First-principles data

Compound  Symmetry  System  Method  Remark  Result
tetragonal As3Ca5F  I4/mcm  electrons as charge carriers  r2SCAN with spin–orbit coupling  -  Seebeck coefficient (1e+18 cm⁻³ doping, 900 K) -682 μV K⁻¹; Seebeck coefficient (1e+19 cm⁻³ doping, 900 K) -488 μV K⁻¹; Seebeck coefficient (1e+20 cm⁻³ doping, 900 K) -293 μV K⁻¹; Seebeck coefficient (1e+21 cm⁻³ doping, 900 K) -119 μV K⁻¹
monoclinic As3CuO8  C2/m  electrons as charge carriers  r2SCAN with spin–orbit coupling  The undoped crystal's own electrons and holes change the coefficient by 10 μV/K or more up to 10¹⁹ per cm³ at 300 K, up to 10²⁰ at 600 K and up to 10²⁰ at 900 K, and the second set's often at heavier doping and lower temperature too. Those values hang on the gap, and on giving electrons and holes the same relaxation time. r2SCAN usually makes a gap too narrow. HSE06 gives these bands a gap of 0.96 eV  Seebeck coefficient (1e+18 cm⁻³ doping, 900 K) -121 μV K⁻¹; Seebeck coefficient (1e+19 cm⁻³ doping, 900 K) -121 μV K⁻¹; Seebeck coefficient (1e+20 cm⁻³ doping, 900 K) -120 μV K⁻¹; Seebeck coefficient (1e+21 cm⁻³ doping, 900 K) -63 μV K⁻¹
orthorhombic Al2BaSe2Te2  Cccm  electrons as charge carriers  HSE06 with spin–orbit coupling  -  Seebeck coefficient (1e+18 cm⁻³ doping, 900 K) -559 μV K⁻¹; Seebeck coefficient (1e+19 cm⁻³ doping, 900 K) -363 μV K⁻¹; Seebeck coefficient (1e+20 cm⁻³ doping, 900 K) -193 μV K⁻¹; Seebeck coefficient (1e+21 cm⁻³ doping, 900 K) -90 μV K⁻¹
trigonal O2SSeSr2Zn2  P3m1  holes  r2SCAN with spin–orbit coupling  -  Seebeck coefficient (1e+18 cm⁻³ doping, 900 K) 616 μV K⁻¹; Seebeck coefficient (1e+19 cm⁻³ doping, 900 K) 419 μV K⁻¹; Seebeck coefficient (1e+20 cm⁻³ doping, 900 K) 232 μV K⁻¹; Seebeck coefficient (1e+21 cm⁻³ doping, 900 K) 91 μV K⁻¹
monoclinic Ge2O6Si  C2/c  electrons as charge carriers  HSE06 with spin–orbit coupling  -  Seebeck coefficient (1e+18 cm⁻³ doping, 900 K) -545 μV K⁻¹; Seebeck coefficient (1e+19 cm⁻³ doping, 900 K) -349 μV K⁻¹; Seebeck coefficient (1e+20 cm⁻³ doping, 900 K) -165 μV K⁻¹
Mg6HfO8  Fm-3m  holes  r2SCAN with spin–orbit coupling  -  Seebeck coefficient (1e+18 cm⁻³ doping, 900 K) 861 μV K⁻¹; Seebeck coefficient (1e+19 cm⁻³ doping, 900 K) 663 μV K⁻¹; Seebeck coefficient (1e+20 cm⁻³ doping, 900 K) 464 μV K⁻¹; Seebeck coefficient (1e+21 cm⁻³ doping, 900 K) 265 μV K⁻¹
AgSbO3  Fd-3m  holes  r2SCAN with spin–orbit coupling  The undoped crystal's own electrons and holes change the coefficient by 10 μV/K or more up to 10¹⁸ per cm³ at 600 K and up to 10¹⁹ at 900 K, and the second set's often at heavier doping and lower temperature too. Those values, of which some even have their sign reversed, hang on the gap, and on giving electrons and holes the same relaxation time. r2SCAN usually makes a gap too narrow. HSE06 gives these bands a gap of 2.00 eV; The holes are so heavy that they may hop rather than move in bands, which the calculation assumes  Seebeck coefficient (1e+18 cm⁻³ doping, 900 K) -404 μV K⁻¹; Seebeck coefficient (1e+19 cm⁻³ doping, 900 K) 223 μV K⁻¹; Seebeck coefficient (1e+20 cm⁻³ doping, 900 K) 495 μV K⁻¹; Seebeck coefficient (1e+21 cm⁻³ doping, 900 K) 305 μV K⁻¹
monoclinic ordered RuAs1.5P0.5  Pm  electrons as charge carriers  r2SCAN with spin–orbit coupling  The undoped crystal's own electrons and holes change the coefficient by 10 μV/K or more up to 10¹⁹ per cm³ at 600 K and up to 10²⁰ at 900 K, and the second set's often at heavier doping and lower temperature too. Those values, of which some even have their sign reversed, hang on the gap, and on giving electrons and holes the same relaxation time. r2SCAN usually makes a gap too narrow. HSE06 gives these bands a gap of 0.84 eV  Seebeck coefficient (1e+18 cm⁻³ doping, 900 K) 12 μV K⁻¹; Seebeck coefficient (1e+19 cm⁻³ doping, 900 K) -154 μV K⁻¹; Seebeck coefficient (1e+20 cm⁻³ doping, 900 K) -289 μV K⁻¹; Seebeck coefficient (1e+21 cm⁻³ doping, 900 K) -139 μV K⁻¹
monoclinic Li4O5Se  C2/c  electrons as charge carriers  HSE06 with spin–orbit coupling  -  Seebeck coefficient (1e+18 cm⁻³ doping, 900 K) -599 μV K⁻¹; Seebeck coefficient (1e+19 cm⁻³ doping, 900 K) -402 μV K⁻¹; Seebeck coefficient (1e+20 cm⁻³ doping, 900 K) -212 μV K⁻¹; Seebeck coefficient (1e+21 cm⁻³ doping, 900 K) -68 μV K⁻¹
orthorhombic BHNa2O3  Pnma  holes  HSE06 with spin–orbit coupling  -  Seebeck coefficient (1e+18 cm⁻³ doping, 900 K) 822 μV K⁻¹; Seebeck coefficient (1e+19 cm⁻³ doping, 900 K) 624 μV K⁻¹; Seebeck coefficient (1e+20 cm⁻³ doping, 900 K) 425 μV K⁻¹; Seebeck coefficient (1e+21 cm⁻³ doping, 900 K) 226 μV K⁻¹
TlCuHfSe3  Cmcm  holes  r2SCAN with spin–orbit coupling  The undoped crystal's own electrons and holes change the coefficient by 10 μV/K or more up to 10¹⁸ per cm³ at 600 K and up to 10¹⁹ at 900 K, and the second set's often at heavier doping and lower temperature too. Those values hang on the gap, and on giving electrons and holes the same relaxation time. r2SCAN usually makes a gap too narrow. HSE06 gives these bands a gap of 1.19 eV  Seebeck coefficient (1e+18 cm⁻³ doping, 900 K) 64 μV K⁻¹; Seebeck coefficient (1e+19 cm⁻³ doping, 900 K) 342 μV K⁻¹; Seebeck coefficient (1e+20 cm⁻³ doping, 900 K) 222 μV K⁻¹; Seebeck coefficient (1e+21 cm⁻³ doping, 900 K) 75 μV K⁻¹
Ca6Ge2O  Fm-3m  holes  r2SCAN with spin–orbit coupling  The undoped crystal's own electrons and holes change the coefficient by 10 μV/K or more up to 10¹⁹ per cm³ at 600 K and up to 10²⁰ at 900 K, and the second set's often at heavier doping and lower temperature too. Those values, of which some even have their sign reversed, hang on the gap, and on giving electrons and holes the same relaxation time. r2SCAN usually makes a gap too narrow. HSE06 gives these bands a gap of 0.79 eV  Seebeck coefficient (1e+18 cm⁻³ doping, 900 K) -259 μV K⁻¹; Seebeck coefficient (1e+19 cm⁻³ doping, 900 K) -189 μV K⁻¹; Seebeck coefficient (1e+20 cm⁻³ doping, 900 K) 334 μV K⁻¹; Seebeck coefficient (1e+21 cm⁻³ doping, 900 K) 220 μV K⁻¹
orthorhombic ordered HgSe0.25S0.75  Pmn21  electrons as charge carriers  r2SCAN with spin–orbit coupling  The undoped crystal's own electrons and holes change the coefficient by 10 μV/K or more up to 10¹⁸ per cm³ at 300 K, up to 10¹⁹ at 600 K and up to 10¹⁹ at 900 K, and the second set's often at heavier doping and lower temperature too. Those values hang on the overlap, and on giving electrons and holes the same relaxation time. r2SCAN can close a real gap  Seebeck coefficient (1e+18 cm⁻³ doping, 900 K) -60 μV K⁻¹; Seebeck coefficient (1e+19 cm⁻³ doping, 900 K) -75 μV K⁻¹
ZrOSe  P213  holes  r2SCAN with spin–orbit coupling  -  Seebeck coefficient (1e+18 cm⁻³ doping, 900 K) 676 μV K⁻¹; Seebeck coefficient (1e+19 cm⁻³ doping, 900 K) 478 μV K⁻¹; Seebeck coefficient (1e+20 cm⁻³ doping, 900 K) 284 μV K⁻¹; Seebeck coefficient (1e+21 cm⁻³ doping, 900 K) 122 μV K⁻¹
Ba3MgNb2O9  P-3m1  electrons  HSE06 with spin–orbit coupling  -  Seebeck coefficient (1e+18 cm⁻³ doping, 900 K) -757 μV K⁻¹; Seebeck coefficient (1e+19 cm⁻³ doping, 900 K) -559 μV K⁻¹; Seebeck coefficient (1e+20 cm⁻³ doping, 900 K) -365 μV K⁻¹; Seebeck coefficient (1e+21 cm⁻³ doping, 900 K) -184 μV K⁻¹
trigonal Mo2Te6W  P3m1  electrons as charge carriers  HSE06 with spin–orbit coupling  -  Seebeck coefficient (1e+18 cm⁻³ doping, 900 K) -406 μV K⁻¹; Seebeck coefficient (1e+19 cm⁻³ doping, 900 K) -529 μV K⁻¹; Seebeck coefficient (1e+20 cm⁻³ doping, 900 K) -338 μV K⁻¹; Seebeck coefficient (1e+21 cm⁻³ doping, 900 K) -155 μV K⁻¹
rhombohedral Ba3Mo2O9  R-3c  electrons as charge carriers  HSE06 with spin–orbit coupling  -  Seebeck coefficient (1e+18 cm⁻³ doping, 900 K) -804 μV K⁻¹; Seebeck coefficient (1e+19 cm⁻³ doping, 900 K) -605 μV K⁻¹; Seebeck coefficient (1e+20 cm⁻³ doping, 900 K) -407 μV K⁻¹; Seebeck coefficient (1e+21 cm⁻³ doping, 900 K) -209 μV K⁻¹
orthorhombic BPS4 (boron thiophosphate)  I222  electrons as charge carriers  HSE06 with spin–orbit coupling  -  Seebeck coefficient (1e+18 cm⁻³ doping, 900 K) -694 μV K⁻¹; Seebeck coefficient (1e+19 cm⁻³ doping, 900 K) -496 μV K⁻¹; Seebeck coefficient (1e+20 cm⁻³ doping, 900 K) -300 μV K⁻¹; Seebeck coefficient (1e+21 cm⁻³ doping, 900 K) -127 μV K⁻¹
α-KHF2  I4/mcm  electrons  r2SCAN with spin–orbit coupling  -  Seebeck coefficient (1e+18 cm⁻³ doping, 900 K) -565 μV K⁻¹; Seebeck coefficient (1e+19 cm⁻³ doping, 900 K) -368 μV K⁻¹; Seebeck coefficient (1e+20 cm⁻³ doping, 900 K) -181 μV K⁻¹
monoclinic HgSSn  P21/m  holes  HSE06 with spin–orbit coupling  -  Seebeck coefficient (1e+18 cm⁻³ doping, 900 K) 33 μV K⁻¹; Seebeck coefficient (1e+19 cm⁻³ doping, 900 K) 36 μV K⁻¹; Seebeck coefficient (1e+20 cm⁻³ doping, 900 K) 63 μV K⁻¹; Seebeck coefficient (1e+21 cm⁻³ doping, 900 K) 41 μV K⁻¹
Hg(NO3)(OH)  P21/c  holes  HSE06 with spin–orbit coupling  The holes are so heavy that they may hop rather than move in bands, which the calculation assumes  Seebeck coefficient (1e+18 cm⁻³ doping, 900 K) 858 μV K⁻¹; Seebeck coefficient (1e+19 cm⁻³ doping, 900 K) 660 μV K⁻¹; Seebeck coefficient (1e+20 cm⁻³ doping, 900 K) 462 μV K⁻¹; Seebeck coefficient (1e+21 cm⁻³ doping, 900 K) 263 μV K⁻¹
tetragonal Bi2ClO4Pr  P4/mmm  electrons as charge carriers  DFT-HSE06  -  Seebeck coefficient (1e+18 cm⁻³ doping, 900 K) -492 μV K⁻¹; Seebeck coefficient (1e+19 cm⁻³ doping, 900 K) -296 μV K⁻¹; Seebeck coefficient (1e+20 cm⁻³ doping, 900 K) -125 μV K⁻¹
NbGa3  I4/mmm  electrons  HSE06 with spin–orbit coupling  -  Seebeck coefficient (1e+18 cm⁻³ doping, 900 K) 6 μV K⁻¹; Seebeck coefficient (1e+19 cm⁻³ doping, 900 K) 6 μV K⁻¹; Seebeck coefficient (1e+20 cm⁻³ doping, 900 K) 4 μV K⁻¹; Seebeck coefficient (1e+21 cm⁻³ doping, 900 K) -10 μV K⁻¹
Ba2SrSnS4  Imma  electrons  HSE06 with spin–orbit coupling  -  Seebeck coefficient (1e+18 cm⁻³ doping, 900 K) -628 μV K⁻¹; Seebeck coefficient (1e+19 cm⁻³ doping, 900 K) -432 μV K⁻¹; Seebeck coefficient (1e+20 cm⁻³ doping, 900 K) -252 μV K⁻¹; Seebeck coefficient (1e+21 cm⁻³ doping, 900 K) -110 μV K⁻¹